DFT results

## K2WBr2Cl4 (I4/m)
r2SCAN+U+rVV10 results
bulk over shear modulus: 2.08
longitudinal sound speed: 2.80 km/s
transverse sound speed: 1.52 km/s
mean sound speed: 1.69 km/s
Debye temperature: 167 K
minimum lattice thermal conductivity: 0.36 W/(m K)

## Hf3Ba4O10 (I4/mmm), (105) surface plane, half a plane of Ba2O termination above O, from the bulk band edges
hybrid DFT (HSE06) results
surface electron affinity: -0.2 eV

## Ni2Fe (I4_1/amd)
DFT (r2SCAN) results
nearest neighbours (Fe–Ni): 2.47 Å
nearest neighbours (Ni–Ni): 2.49 Å

## Sc2CaO4 (Cmcm), at 600 K
DFT (r2SCAN) results
frequency below which heat is carried (50%): 115 cm-1
frequency below which heat is carried (90%): 312 cm-1

## SrPdPtSn (R3m)
DFT (r2SCAN) results
absorption of a small sphere in water (400 to 700 nm): 35 μm²/μm³
absorption of a small sphere in water (700 to 1350 nm): 3.0 μm²/μm³

## Zn2HgK2H6 (P-1)
DFT (r2SCAN) results
field gradient Vzz (K): 0.90 ×10²¹ V/m²
field gradient's asymmetry (K): 0.63
quadrupole coupling size (K): 1.31 MHz
highest NQR line (K): 0.697 MHz
field gradient Vzz (Zn): 11.5 ×10²¹ V/m²
field gradient's asymmetry (Zn): 0.79

## Ru4CrTi3 (P4/mmm)
DFT (PBEsol) results
volume: 14 Å³ per atom

## cubic perovskite RuSrO3
DFT (r2SCAN) results
formation energy: -2.0 eV per atom